RhNbO4 in I41md was studied in DFT-r2SCAN, where its highest phonon frequency ω_max equals 815 cm-1, its frequency of the uppermost LO branch as q → 0 equals 814 cm-1, its mean phonon frequency equals 392 cm-1, its ΘD from the first moment of the phonon DOS equals 752 K, its widest gap in the phonon density of states equals 39 cm-1 and its zero-point energy equals 72.9 meV atom⁻¹.
Within MACE-MPA-0 (machine-learned potential), AuScS2 in R-3m (remark: without LO-TO splitting) is found to have an ω_max(Γ) of 401 cm-1.
Within PET-OMat-S (machine-learned potential), RbInI2 in C2/c is found to have a ΘD (elastic) of 92.18 K.
Within DFT-r2SCAN, Ca2NiRhSn4 intermetallic in Amm2, no. 38 is found to have a shear modulus of 36.5 GPa, a tensile modulus of 93.1 GPa, a Poisson's ratio of 0.28, a ρ of 6.78 g/cm³, a bulk modulus −V(∂P/∂V) of 66.8 GPa and a universal anisotropy of 0.74.
Within r2SCAN+rVV10, the rubidium manganese uranium sulfide RbMnUS3 in Cmcm, no. 63 is found to have a magnetic moment of 0.33 μB/atom.
Within DFT-r2SCAN, the (011) surface of Ta3Mo5 in Immm (ending in Ta over Mo, Mo, Ta, Mo and Ta and, on the other side, ending in Mo over Mo, Ta, Mo and Ta) is found to have a γ_avg of 3.28 J/m² and a tensile surface stress averaged over both faces and all in-plane directions of 2.7 N/m.
HfThF8 in I-4m2 was studied in r2SCAN+D3(BJ)+SOC (remark: doubtful: it includes the strain energy of another functional's geometry), where its E_form equals -4.20 eV per atom.
the manganese boride Mn2B3 in Cmcm, no. 63 was studied in DFT-r2SCAN, where its d(log moment)/d(log volume) equals 1.79 and its bulk modulus −V(∂P/∂V) equals 162 GPa.